Calculated properties

Na2ScInBr6 (space group R3)
functional: r2SCAN meta-GGA
unit-cell volume (hexagonal axes): 951.4 Å³
number of formula units Z: 3

Cd2Cs3Cl7 (space group I4/mmm, #139)
functional: HSE06+D3
conventional cell volume: 738.5 Å³
number of formula units Z: 2
volume per atom: 30.77 Å³

Sn3Si2Ge11 (space group Pm, #6)
functional: DFT-LDA
volume of the unit cell: 376.2 Å³
number of formula units Z: 1
volume per atom: 23.51 Å³

CrMgLiF6 (space group P321, #150)
functional: PBE+U
unit-cell volume: 300.2 Å³
number of formula units Z: 3

Ag5Au7Sb4O16 (space group P2)
functional: r2SCAN meta-GGA
cell volume V (Z = 1): 465.6 Å³

GaBr2 (space group C2/m, #12)
functional: DFT-LDA
remark: doubtful: it relaxed to a cell whose proportions differ from the given one's by over 8%
volume of the conventional unit cell (12 atoms): 354.0 Å³

calcium ferrite-type Al2CaO4 (space group Pnma, #62)
functional: r2SCAN meta-GGA
cell volume (28 atoms): 263.2 Å³
volume per atom: 9.400 Å³

PbHgLi2Te4 (space group I-42m, #121)
functional: r²SCAN+SOC
conventional cell volume: 539.2 Å³
number of atoms in the cell: 16
volume per atom: 33.70 Å³

NbAl4 (space group Cmcm)
functional: r2SCAN meta-GGA
cell volume V: 317.2 Å³
number of formula units Z: 4

CaRu2C2 (space group Fddd)
functional: MACE-MPA-0 (machine-learned potential)
unit-cell volume: 547.1 Å³
number of formula units Z: 8

MoNb2Se (space group P4_2/nbc, #133)
functional: r2SCAN meta-GGA
unit cell volume: 533.8 Å³
number of formula units Z: 8

Cu2BaO2 (space group I4_1/amd, #141)
functional: DFT-LDA
volume of the conventional unit cell (Z = 4): 309.8 Å³

Pd6MnTa (space group P4/mmm, #123)
functional: PET-OMat-S (machine-learned potential)
cell volume: 122.8 Å³
number of formula units Z: 1

Cu3Au3Al2 (space group Immm)
functional: r2SCAN meta-GGA
unit cell volume: 234.7 Å³
number of formula units Z: 2
volume per atom: 14.67 Å³

W4Ti (space group I4/m, #87)
functional: SG4
unit cell volume: 156.3 Å³
number of formula units Z: 2

Hg2SiSBr3 (space group P-1, #2)
functional: r²SCAN+rVV10
conventional cell volume: 410.6 Å³
number of atoms in the cell: 14

Co10AsO16 (space group P2/m)
functional: r²SCAN+U
volume of the conventional unit cell (Z = 1): 264.3 Å³

Ba5In4Te4S7 (space group Imm2)
functional: r2SCAN meta-GGA
unit cell volume: 1294 Å³
number of atoms in the cell: 40
volume per atom: 32.35 Å³

ScCoTe (space group F-43m, #216)
functional: r2SCAN meta-GGA
volume of the unit cell (12 atoms): 218.0 Å³

B3 MgS
functional: r²SCAN+rVV10
conventional cell volume: 179.4 Å³
number of atoms in the cell: 8

NbHfPt2Se8 (space group C2/m)
functional: rVV10
conventional cell volume (Z = 2): 562.3 Å³

HfSi7C8 (space group P3m1)
functional: GFN1-xTB (tight binding)
cell volume V (16 atoms): 190.3 Å³

omega-Ti
functional: DFT (PBEsol)
unit-cell volume: 49.42 Å³
number of atoms in the cell: 3

Ir2PtGe4 (space group R-3m, #166)
functional: DFT (PBEsol)
unit-cell volume (hexagonal axes): 351.8 Å³
number of atoms in the cell: 21

NiAuO2 (space group P-4m2, #115)
functional: PET-OMat-S (machine-learned potential)
volume of the unit cell (8 atoms): 103.7 Å³

Al3GaN3Sb (space group P3m1, #156)
functional: rVV10
unit-cell volume (Z = 1): 120.3 Å³

Ba (space group Im-3m, #229)
functional: DFT-LDA
unit cell volume (2 atoms): 100.0 Å³

InAl(BO3)2 (space group R32)
functional: r2SCAN meta-GGA
unit cell volume (hexagonal axes): 550.2 Å³
number of formula units Z: 6

Li3SbO4 (space group Cmmm, #65)
functional: r2SCAN meta-GGA
volume of the conventional unit cell: 150.1 Å³
number of atoms in the cell: 16

SnGeSi6 (space group R3m, #160)
functional: SevenNet-0 (machine-learned potential)
cell volume V (hexagonal axes, 24 atoms): 532.1 Å³
volume per atom: 22.17 Å³

VAg2KO4 (space group I-42m, #121)
functional: r2SCAN meta-GGA
unit cell volume (Z = 2): 243.4 Å³
volume per atom: 15.21 Å³

Al2Ga2PSb3 (space group Pmm2, #25)
functional: r2SCAN meta-GGA
cell volume: 214.1 Å³
number of atoms in the cell: 8